Crystal & Symmetry & Functional & Remark & Magnetic moment per formula unit [μB] \\
\hline
CdCo₃Ge₂ & P6/mmm & DFT-r2SCAN & another spin order may be lower & 3.22 \\
YCoC & P4₂/mmc & BEEF-vdW & - & 0.48 \\
β-AuSe & C2/m & r²SCAN+rVV10 & - & 0.00 \\
Bi₄P₃S & Pm & r²SCAN+rVV10 & - & 0.00 \\
NbMoCo6 & P4/mmm & RPBE & another spin order may be lower & 1.77 \\
Sc₃₂IrSb₃₁ & Im3̄m & DFT-r2SCAN & - & 0.00 \\
VRu2Pd & P63/mmc & DFT-r2SCAN & the magnetic order is undecided & 0.35 \\
Ir₂InSb & P6̄m2 & DFT-r2SCAN & - & 0.00 \\